DFT results

| crystal | symmetry | system | functional | remark | result |
|---|---|---|---|---|---|
| Pd8SbAs2 | C2/m | - | DFT (r2SCAN) | - | Sb-site V_zz -10.2 ×10²¹ V/m²; EFG asymmetry (Sb) 0.74; absolute value of eQV_zz/h at the antimony nucleus 134 MHz; highest Sb NQR frequency 37.0 MHz; As-site V_zz -4.26 ×10²¹ V/m²; EFG asymmetry (As) 0.47 |
| C₁₄H₂₂O₄ | No. 4 | - | r2SCAN+rVV10 shifted to the HSE06 gap | - | static refractive index n(0) 1.60; ε_inf 2.57; real part of the complex refractive index at 589 nm 1.62; birefringence in the long-wavelength limit 0.019; optical anisotropy Δn (589 nm) 0.020; Abbe number V_d 77 |
| RbTlCdSe₂ | No. 12 | - | r2SCAN+rVV10 | - | cadmium 4d band centre (filled states only, valence band top at zero) -8.17 eV; number of 4p electrons per selenium atom in filled states 5.0; selenium 4p band centre (filled states only, valence band top at zero) -1.78 eV |
| Im-3m W(110) on Cm ScAl3N4(010) [wurtzite (11-20)] | - | - | r2SCAN+rVV10 with HSE06 band edges | this method failed a lab check: a barrier's change between two metals on one substrate | Schottky barrier to the conduction band 2.22 eV; Schottky barrier to the valence band 2.82 eV |
| Sr2Rh5B2 | R-3m | - | DFT (r2SCAN) | - | real part of the dielectric constant at a wavelength of 633 nm -3.8; Im(ε) at 633 nm 14 |
| Bi12GeO20 | I23 | Ge vacancy | r2SCAN with HSE06 band edges | - | (+/4-) CTL above the VBM 1.35 eV; (+/4-) CTL below the CBM 2.27 eV |
| RhPt(001) slab | No. 129 | 7.7 Å thin film | OFR2 | - | workfunction 5.45 eV |
| MgAl₂Se₄ | No. 121 | +3% (001) biaxial strain | DFT-PBEsol | - | lowest zone-center optical phonon frequency (negative if imaginary) 89.19 cm-1; average high-frequency dielectric constant 5.778; polarization-averaged long-wavelength refractive index 2.404; birefringence (n_e − n_o) -0.090 |
| AgBiSCl₂ | No. 63 | samarium on the bismuth site | r2SCAN with HSE06 band edges | 4f levels left out | (+/0) CTL above the VBM 0.38 eV; (+/0) CTL below the CBM 1.58 eV |
| Nb2Mn3Fe | C2 | - | DFT (r2SCAN) | - | magnetization M 0.00 Bohr magnetons per atom |
| glassy Sn-Ge-O (cation ratio Sn:Ge = 70:30) | - | - | r2SCAN+rVV10 | a learned potential made the glass | density ρ 5.85 g cm⁻³ |
| A-type La₂O₃ | - | defect pair of germanium on the lanthanum site and a missing lanthanum atom | DFT (r2SCAN) | the host may rearrange around Ge_La–v_La(0); Ge_La–v_La can rearrange into a lower defect | (0/2-) CTL above the VBM 0.53 eV |